Computed values

Q: What does r2SCAN give for the (111) surface of MgZnGe (P4/nmm) (remark: on (111), C next to Mg, H to Ge)?
A: The r²SCAN co-adsorption energy of adjacent CH4 fragments is 1.31 eV.